First-principles data

Compound & Space group & System & Functional & Result \\
\hline
NaScTe2 & P-3m1 & - & PBEsol & lowest Γ-point phonon frequency excluding acoustic modes (imaginary reported as negative) 93.32 cm-1 \\
sinoite (Si2N2O) & - & interstitial hydrogen adjacent to interstitial hydrogen & HSE06 & total spin moment for q = +2 0 μB; total spin moment for q = 0 0 μB \\
AmSb3O9 & Cmcm & - & r²SCAN shifted to the HSE06 gap & refractive index n (λ → ∞) 1.90; high-frequency dielectric constant 3.59; refractive index n (λ = 589 nm) 1.93; double refraction at long wavelengths 0.089; birefringence at 589 nm 0.101; νd 30 \\
Ca2Pd2Al & Fdd2 & - & r2SCAN & calculated bandgap energy 0.0 eV \\